{"formula": "CaIrO3-type MgGeO3", "case": "point defect Cr_Mg", "xc": "r²SCAN with HSE06 band edges", "remark": "further charges may be stable", "E_ZPL (electron capture, initial charge +2) [eV]": 3.75, "relaxation energy for electron capture in charge state +2 [eV]": 1.70, "mean phonon energy ħω for electron capture at q = +2 [meV]": 54, "lower bound on the Huang–Rhys factor S for electron capture in charge state +2": 31.8, "classical barrier for nonradiative electron capture in the +2 charge state [eV]": 0.62, "emission peak energy for radiative electron capture in charge state +2 [eV]": 2.05}